Ag8AlSn2 (P-1, #2) | r2SCAN meta-GGA | stiffness coefficient c24: -5.7 GPa | stiffness coefficient c25: 1.5 GPa | stiffness coefficient c26: 2.0 GPa | stiffness coefficient c34: 5.2 GPa | stiffness coefficient c35: -3.7 GPa | stiffness coefficient c36: 7.6 GPa
lanthanum magnesium titanate (La2MgTiO6) (C2/m, #12) | r2SCAN meta-GGA | stiffness coefficient c44: 78.5 GPa | stiffness coefficient c55: 92.6 GPa | stiffness coefficient c66: 64.8 GPa | stiffness coefficient c15: -19.5 GPa | stiffness coefficient c25: -4.1 GPa | stiffness coefficient c35: -18.9 GPa
Nb2Si2O8(SO4) (Cc) | r2SCAN meta-GGA | stiffness coefficient c11: 196 GPa | stiffness coefficient c12: 92.3 GPa | stiffness coefficient c13: 61.9 GPa | stiffness coefficient c22: 189 GPa | stiffness coefficient c23: 58.6 GPa | stiffness coefficient c33: 57.4 GPa
CdMoO2(PO4) (P21/c) | r2SCAN+U | stiffness coefficient c11: 147 GPa | stiffness coefficient c12: 83.0 GPa | stiffness coefficient c13: 86.7 GPa | stiffness coefficient c22: 180 GPa | stiffness coefficient c23: 98.8 GPa | stiffness coefficient c33: 188 GPa
molybdenum oxytetrafluoride (MoOF4) (P21/c, #14) | r2SCAN+rVV10 | stiffness coefficient c46: -0.7 GPa
AgCd2AlTe4 (I-42m, #121) | r2SCAN+rVV10 | stiffness coefficient c11: 58.9 GPa | stiffness coefficient c12: 39.1 GPa | stiffness coefficient c13: 40.1 GPa | stiffness coefficient c33: 56.4 GPa | stiffness coefficient c44: 21.0 GPa | stiffness coefficient c66: 20.9 GPa
LaAuS2 (C2/m, #12) | r2SCAN+rVV10 | stiffness coefficient c44: 1.2 GPa | stiffness coefficient c55: 38.2 GPa | stiffness coefficient c66: 22.6 GPa | stiffness coefficient c15: 21.8 GPa | stiffness coefficient c25: 30.1 GPa | stiffness coefficient c35: 42.1 GPa
C18H10CuN4O4 (P-1) | r2SCAN+rVV10 | stiffness coefficient c44: 8.1 GPa | stiffness coefficient c55: 12.5 GPa | stiffness coefficient c66: 9.6 GPa | stiffness coefficient c14: 0.9 GPa | stiffness coefficient c15: 0.8 GPa | stiffness coefficient c16: -5.6 GPa
calcium titanate (CaTiO3) (Imma, #74) | r2SCAN meta-GGA | stiffness coefficient c44: 103 GPa | stiffness coefficient c55: 79.9 GPa | stiffness coefficient c66: 98.3 GPa
Lu2FeGa8 (P4/mmm, #123) | r2SCAN meta-GGA | stiffness coefficient c11: 162 GPa | stiffness coefficient c12: 29.5 GPa | stiffness coefficient c13: 50.5 GPa | stiffness coefficient c33: 160 GPa | stiffness coefficient c44: 50.9 GPa | stiffness coefficient c66: 41.9 GPa
La2CuPtO6 (P21/c) | r2SCAN meta-GGA (remark: elastically unstable) | stiffness coefficient c44: 69.3 GPa | stiffness coefficient c55: 54.1 GPa | stiffness coefficient c66: -28.8 GPa | stiffness coefficient c15: -11.0 GPa | stiffness coefficient c25: 3.2 GPa | stiffness coefficient c35: 7.5 GPa
CsPH2 (Imm2, #44) | r2SCAN+rVV10 (remark: elastically unstable) | stiffness coefficient c11: 15.3 GPa | stiffness coefficient c12: 12.3 GPa | stiffness coefficient c13: 1.1 GPa | stiffness coefficient c22: 26.2 GPa | stiffness coefficient c23: 2.7 GPa | stiffness coefficient c33: 31.7 GPa
La2Pd3Si3 (Pmmn) | r2SCAN meta-GGA | stiffness coefficient c44: 47.6 GPa | stiffness coefficient c55: 47.7 GPa | stiffness coefficient c66: 41.2 GPa
RbAg3HfS4 (P-43m, #215) | r2SCAN+rVV10 (remark: elastically unstable) | stiffness coefficient c11: 56.5 GPa | stiffness coefficient c12: 26.5 GPa | stiffness coefficient c44: -2.4 GPa
CuSi3P4 (Fmm2, #42) | r2SCAN meta-GGA | stiffness coefficient c44: 76.7 GPa | stiffness coefficient c55: 61.1 GPa | stiffness coefficient c66: 44.2 GPa
perovskite europium manganite | r2SCAN+U | stiffness coefficient c11: 238 GPa | stiffness coefficient c12: 130 GPa | stiffness coefficient c13: 119 GPa | stiffness coefficient c22: 276 GPa | stiffness coefficient c23: 150 GPa | stiffness coefficient c33: 287 GPa